DFT results

| crystal | symmetry | system | functional | remark | result |
|---|---|---|---|---|---|
| ZnSnSbP | Cc | electron transport | r2SCAN + spin-orbit coupling | The undoped crystal's own electrons and holes change the coefficient by 10 μV/K or more up to 10¹⁸ per cm³ at 900 K, and the second set's often at heavier doping and lower temperature too. Those values hang on the gap, and on giving electrons and holes the same relaxation time. r2SCAN usually makes a gap too narrow. HSE06 gives these bands a gap of 0.91 eV | S (900 K, doping 1e+18 cm⁻³) -298 μV/K; S (900 K, doping 1e+19 cm⁻³) -381 μV/K; S (900 K, doping 1e+20 cm⁻³) -228 μV/K; S (900 K, doping 1e+21 cm⁻³) -110 μV/K |
| CsK₂Sc(PO₄)₂ | P-3m1 | valence-band holes | r2SCAN + spin-orbit coupling | - | S (900 K, doping 1e+18 cm⁻³) 854 μV/K; S (900 K, doping 1e+19 cm⁻³) 656 μV/K; S (900 K, doping 1e+20 cm⁻³) 457 μV/K; S (900 K, doping 1e+21 cm⁻³) 258 μV/K |
| wurtzite CdSe | P63mc | holes | r2SCAN + spin-orbit coupling | The undoped crystal's own electrons and holes change the coefficient by 10 μV/K or more up to 10¹⁸ per cm³ at 900 K, and the second set's often at heavier doping and lower temperature too. Those values hang on the gap, and on giving electrons and holes the same relaxation time. r2SCAN usually makes a gap too narrow. HSE06 gives these bands a gap of 1.45 eV | S (900 K, doping 1e+18 cm⁻³) 655 μV/K; S (900 K, doping 1e+19 cm⁻³) 478 μV/K; S (900 K, doping 1e+20 cm⁻³) 286 μV/K; S (900 K, doping 1e+21 cm⁻³) 130 μV/K |
| CaPdF₄ | I4/mcm | electron transport | r2SCAN + spin-orbit coupling | The undoped crystal's own electrons and holes change the coefficient by 10 μV/K or more up to 10¹⁸ per cm³ at 900 K, and the second set's often at heavier doping and lower temperature too. Those values hang on the gap, and on giving electrons and holes the same relaxation time. r2SCAN usually makes a gap too narrow. HSE06 gives these bands a gap of 3.42 eV | S (900 K, doping 1e+18 cm⁻³) -789 μV/K; S (900 K, doping 1e+19 cm⁻³) -608 μV/K; S (900 K, doping 1e+20 cm⁻³) -410 μV/K; S (900 K, doping 1e+21 cm⁻³) -215 μV/K |
| BaYGe4N7 | P63mc | holes | HSE06 + spin-orbit coupling | - | S (900 K, doping 1e+18 cm⁻³) 796 μV/K; S (900 K, doping 1e+19 cm⁻³) 598 μV/K; S (900 K, doping 1e+20 cm⁻³) 399 μV/K; S (900 K, doping 1e+21 cm⁻³) 200 μV/K |
| ordered ZnSe₀.₇₅S₀.₂₅ | P-43m | electron transport | HSE06 + spin-orbit coupling | - | S (900 K, doping 1e+18 cm⁻³) -399 μV/K; S (900 K, doping 1e+19 cm⁻³) -210 μV/K; S (900 K, doping 1e+20 cm⁻³) -73 μV/K |
| BiMgO2F | P4mm | holes | r2SCAN + spin-orbit coupling | - | S (900 K, doping 1e+18 cm⁻³) 874 μV/K; S (900 K, doping 1e+19 cm⁻³) 676 μV/K; S (900 K, doping 1e+20 cm⁻³) 478 μV/K; S (900 K, doping 1e+21 cm⁻³) 282 μV/K |
| CsNa2Cl3·2H2O | C2/c | electrons | r2SCAN + spin-orbit coupling | - | S (900 K, doping 1e+18 cm⁻³) -528 μV/K; S (900 K, doping 1e+19 cm⁻³) -332 μV/K; S (900 K, doping 1e+20 cm⁻³) -150 μV/K |
| CuCdAlTe₃ | Cm | valence-band holes | HSE06 + spin-orbit coupling | - | S (900 K, doping 1e+18 cm⁻³) 604 μV/K; S (900 K, doping 1e+19 cm⁻³) 408 μV/K; S (900 K, doping 1e+20 cm⁻³) 226 μV/K; S (900 K, doping 1e+21 cm⁻³) 83 μV/K |
| CsB₃O₅ | P2₁2₁2₁ | electron transport | r2SCAN + spin-orbit coupling | - | S (900 K, doping 1e+18 cm⁻³) -560 μV/K; S (900 K, doping 1e+19 cm⁻³) -363 μV/K; S (900 K, doping 1e+20 cm⁻³) -178 μV/K |
| LaP₇ | P2₁/c | electron transport | HSE06 + spin-orbit coupling | - | S (900 K, doping 1e+18 cm⁻³) -669 μV/K; S (900 K, doping 1e+19 cm⁻³) -473 μV/K; S (900 K, doping 1e+20 cm⁻³) -277 μV/K; S (900 K, doping 1e+21 cm⁻³) -97 μV/K |
| RuSbAs | Pmn2₁ | electron transport | r2SCAN + spin-orbit coupling | The undoped crystal's own electrons and holes change the coefficient by 10 μV/K or more up to 10¹⁹ per cm³ at 600 K and up to 10²⁰ at 900 K, and the second set's often at heavier doping and lower temperature too. Those values, of which some even have their sign reversed, hang on the gap, and on giving electrons and holes the same relaxation time. r2SCAN usually makes a gap too narrow. HSE06 gives these bands a gap of 0.72 eV | S (900 K, doping 1e+18 cm⁻³) 25 μV/K; S (900 K, doping 1e+19 cm⁻³) -27 μV/K; S (900 K, doping 1e+20 cm⁻³) -238 μV/K; S (900 K, doping 1e+21 cm⁻³) -141 μV/K |
| perovskite SrGeO₃ | - | valence-band holes | HSE06 + spin-orbit coupling | - | S (900 K, doping 1e+18 cm⁻³) 831 μV/K; S (900 K, doping 1e+19 cm⁻³) 633 μV/K; S (900 K, doping 1e+20 cm⁻³) 435 μV/K; S (900 K, doping 1e+21 cm⁻³) 240 μV/K |
| SbAs₃Se₆ | P2₁/m | electron transport | HSE06 + spin-orbit coupling | - | S (900 K, doping 1e+18 cm⁻³) -481 μV/K; S (900 K, doping 1e+19 cm⁻³) -353 μV/K; S (900 K, doping 1e+20 cm⁻³) -165 μV/K; S (900 K, doping 1e+21 cm⁻³) -55 μV/K |
| LaScTeO₆ | P-31c | electron transport | r2SCAN + spin-orbit coupling | - | S (900 K, doping 1e+18 cm⁻³) -772 μV/K; S (900 K, doping 1e+19 cm⁻³) -574 μV/K; S (900 K, doping 1e+20 cm⁻³) -378 μV/K; S (900 K, doping 1e+21 cm⁻³) -193 μV/K |
| Sb₂SeS₂ | Pnma | valence-band holes | r2SCAN + spin-orbit coupling | The undoped crystal's own electrons and holes change the coefficient by 10 μV/K or more up to 10¹⁸ per cm³ at 600 K and up to 10¹⁹ at 900 K, and the second set's often at heavier doping and lower temperature too. Those values, of which some even have their sign reversed, hang on the gap, and on giving electrons and holes the same relaxation time. r2SCAN usually makes a gap too narrow. HSE06 gives these bands a gap of 0.73 eV | S (900 K, doping 1e+18 cm⁻³) -18 μV/K; S (900 K, doping 1e+19 cm⁻³) 268 μV/K; S (900 K, doping 1e+20 cm⁻³) 220 μV/K; S (900 K, doping 1e+21 cm⁻³) 101 μV/K |
| Cu2GeO3 | Cc | holes | r2SCAN + spin-orbit coupling | The undoped crystal's own electrons and holes change the coefficient by 10 μV/K or more up to 10¹⁸ per cm³ at 300 K, up to 10²⁰ at 600 K and up to 10²¹ at 900 K, and the second set's often at heavier doping and lower temperature too. Those values, of which some even have their sign reversed, hang on the gap, and on giving electrons and holes the same relaxation time. r2SCAN usually makes a gap too narrow. HSE06 gives these bands a gap of 1.53 eV | S (900 K, doping 1e+18 cm⁻³) -199 μV/K; S (900 K, doping 1e+19 cm⁻³) -197 μV/K; S (900 K, doping 1e+20 cm⁻³) -115 μV/K; S (900 K, doping 1e+21 cm⁻³) 202 μV/K |
| KCuZrSe₃ | Cmcm | valence-band holes | r2SCAN + spin-orbit coupling | The undoped crystal's own electrons and holes change the coefficient by 10 μV/K or more up to 10¹⁹ per cm³ at 600 K and up to 10¹⁹ at 900 K, and the second set's often at heavier doping and lower temperature too. Those values hang on the gap, and on giving electrons and holes the same relaxation time. r2SCAN usually makes a gap too narrow. HSE06 gives these bands a gap of 0.96 eV | S (900 K, doping 1e+18 cm⁻³) 31 μV/K; S (900 K, doping 1e+19 cm⁻³) 161 μV/K; S (900 K, doping 1e+20 cm⁻³) 208 μV/K; S (900 K, doping 1e+21 cm⁻³) 75 μV/K |
| WMo3Se8 | P-6m2 | electrons | r2SCAN + spin-orbit coupling | The undoped crystal's own electrons and holes change the coefficient by 10 μV/K or more up to 10¹⁸ per cm³ at 900 K, and the second set's often at heavier doping and lower temperature too. Those values hang on the gap, and on giving electrons and holes the same relaxation time. r2SCAN usually makes a gap too narrow | S (900 K, doping 1e+18 cm⁻³) -493 μV/K; S (900 K, doping 1e+19 cm⁻³) -545 μV/K; S (900 K, doping 1e+20 cm⁻³) -353 μV/K; S (900 K, doping 1e+21 cm⁻³) -170 μV/K |
| YMgAl | P-62m | electrons | r2SCAN + spin-orbit coupling | The undoped crystal's own electrons and holes change the coefficient by 10 μV/K or more up to 10²¹ per cm³ at 300 K, up to 10²¹ at 600 K and up to 10²¹ at 900 K, and the second set's often at heavier doping and lower temperature too. Those values hang on the overlap, and on giving electrons and holes the same relaxation time. r2SCAN can close a real gap. HSE06 gives these bands no gap | S (900 K, doping 1e+18 cm⁻³) -24 μV/K; S (900 K, doping 1e+19 cm⁻³) -25 μV/K; S (900 K, doping 1e+20 cm⁻³) -28 μV/K; S (900 K, doping 1e+21 cm⁻³) -44 μV/K |
| YCuOSe | P4/nmm | electrons | r2SCAN + spin-orbit coupling | - | S (900 K, doping 1e+18 cm⁻³) -502 μV/K; S (900 K, doping 1e+19 cm⁻³) -308 μV/K; S (900 K, doping 1e+20 cm⁻³) -153 μV/K; S (900 K, doping 1e+21 cm⁻³) -125 μV/K |
| epsilon-Tm₂S₃ | - | electron transport | r2SCAN + spin-orbit coupling | - | S (900 K, doping 1e+18 cm⁻³) -786 μV/K; S (900 K, doping 1e+19 cm⁻³) -587 μV/K; S (900 K, doping 1e+20 cm⁻³) -389 μV/K; S (900 K, doping 1e+21 cm⁻³) -192 μV/K |
| Ga₂S₃ | Cm | valence-band holes | HSE06 + spin-orbit coupling | - | S (900 K, doping 1e+18 cm⁻³) 734 μV/K; S (900 K, doping 1e+19 cm⁻³) 536 μV/K; S (900 K, doping 1e+20 cm⁻³) 337 μV/K; S (900 K, doping 1e+21 cm⁻³) 142 μV/K |
| IrGa₃ | P4₂/mnm | electron transport | HSE06 + spin-orbit coupling | - | S (900 K, doping 1e+18 cm⁻³) 1 μV/K; S (900 K, doping 1e+19 cm⁻³) -6 μV/K; S (900 K, doping 1e+20 cm⁻³) -70 μV/K; S (900 K, doping 1e+21 cm⁻³) -106 μV/K |
| L12 TaIr₃ | Pm-3m | valence-band holes | r2SCAN + spin-orbit coupling | The undoped crystal's own electrons and holes change the coefficient by 10 μV/K or more up to 10²¹ per cm³ at 300 K, up to 10²¹ at 600 K and up to 10²¹ at 900 K, and the second set's often at heavier doping and lower temperature too. Those values, of which some even have their sign reversed, hang on the overlap, and on giving electrons and holes the same relaxation time | S (900 K, doping 1e+18 cm⁻³) -2 μV/K; S (900 K, doping 1e+19 cm⁻³) -2 μV/K; S (900 K, doping 1e+20 cm⁻³) -2 μV/K; S (900 K, doping 1e+21 cm⁻³) -2 μV/K |
| AgGa(SO₄)₂ | C2/m | valence-band holes | HSE06 + spin-orbit coupling | The holes are so heavy that they may hop rather than move in bands, which the calculation assumes | S (900 K, doping 1e+18 cm⁻³) 826 μV/K; S (900 K, doping 1e+19 cm⁻³) 628 μV/K; S (900 K, doping 1e+20 cm⁻³) 429 μV/K; S (900 K, doping 1e+21 cm⁻³) 228 μV/K |
| BaCaSn | Pnma | holes | HSE06 + spin-orbit coupling | - | S (900 K, doping 1e+18 cm⁻³) -153 μV/K; S (900 K, doping 1e+19 cm⁻³) 260 μV/K; S (900 K, doping 1e+20 cm⁻³) 287 μV/K; S (900 K, doping 1e+21 cm⁻³) 120 μV/K |
| SrAg2GeSe2S2 | C2 | holes | HSE06 + spin-orbit coupling | - | S (900 K, doping 1e+18 cm⁻³) 525 μV/K; S (900 K, doping 1e+19 cm⁻³) 330 μV/K; S (900 K, doping 1e+20 cm⁻³) 151 μV/K |
| C₇H₅NO₅Sr | P-1 | valence-band holes | r2SCAN + spin-orbit coupling | The holes are so heavy that they may hop rather than move in bands, which the calculation assumes | S (900 K, doping 1e+18 cm⁻³) 822 μV/K; S (900 K, doping 1e+19 cm⁻³) 624 μV/K; S (900 K, doping 1e+20 cm⁻³) 425 μV/K; S (900 K, doping 1e+21 cm⁻³) 228 μV/K |
| Li₄SnS₄ | Pnma | valence-band holes | HSE06 + spin-orbit coupling | - | S (900 K, doping 1e+18 cm⁻³) 732 μV/K; S (900 K, doping 1e+19 cm⁻³) 534 μV/K; S (900 K, doping 1e+20 cm⁻³) 340 μV/K; S (900 K, doping 1e+21 cm⁻³) 164 μV/K |
| pyrochlore In₂Si₂O₇ | - | electron transport | HSE06 + spin-orbit coupling | - | S (900 K, doping 1e+18 cm⁻³) -489 μV/K; S (900 K, doping 1e+19 cm⁻³) -294 μV/K; S (900 K, doping 1e+20 cm⁻³) -122 μV/K |
| P₂TeO₆F₂ | P-3 | valence-band holes | r2SCAN + spin-orbit coupling | - | S (900 K, doping 1e+18 cm⁻³) 780 μV/K; S (900 K, doping 1e+19 cm⁻³) 581 μV/K; S (900 K, doping 1e+20 cm⁻³) 383 μV/K; S (900 K, doping 1e+21 cm⁻³) 188 μV/K |